Simulation summary

When KN₂SO₂F₅ (space group P2₁/m, No. 11) is calculated with r²SCAN+rVV10, the exfoliation energy is 12.1 meV Å⁻², the energy cost per atom of exfoliating a layer is 15 meV/atom, the single-layer ionisation potential is 7.59 eV and the monolayer electron affinity is 3.43 eV.
We ran r²SCAN+D4 on Sb₂TeSe₂ (space group R-3m, No. 166) (orbitals: Sb Se Te) and found that its exfoliation energy is 16.8 meV Å⁻², its monolayer VBM Sb(s) fraction is 17 %, its Sb p-orbital character of the VBM in the freestanding monolayer is 1 %, its monolayer VBM Se(s) fraction is 0.00 %, its Se p-orbital character of the VBM in the freestanding monolayer is 56 % and its monolayer VBM Te(s) fraction is 0.00 %.
When ordered CdBr₀.₅Cl₁.₅ (space group Pm, No. 6) is calculated with r²SCAN+rVV10, the exfoliation energy is 11.9 meV Å⁻², the energy cost per atom of exfoliating a layer is 51 meV/atom, the electrostatic potential step across the monolayer is 0.08 eV, the layer thickness between outermost atomic planes is 3.05 Å and the layer strain upon isolation from the bulk is -0.2 %.
We ran r²SCAN+rVV10 on PuSBr (space group Pmmn, No. 59) and found that its exfoliation energy is 14.6 meV Å⁻², its energy cost per atom of exfoliating a layer is 57 meV/atom, its single-layer ionisation potential is 5.65 eV and its monolayer electron affinity is 4.90 eV.
We ran r²SCAN+U+rVV10 on Mo₂SbO₈ (space group P-3m1, No. 164) and found that its exfoliation energy is 28.9 meV Å⁻² and its energy cost per atom of exfoliating a layer is 78 meV/atom.
We ran r²SCAN+rVV10 on niobium(IV) selenide (space group R-3m, No. 166) and found that its exfoliation energy is 22.5 meV Å⁻², its energy cost per atom of exfoliating a layer is 79 meV/atom, its exfoliation energy for a more favorable stacking order is 25.0 meV Å⁻², its N(E_F) of the monolayer is 0.47 per eV per atom and its monolayer work function is 5.10 eV.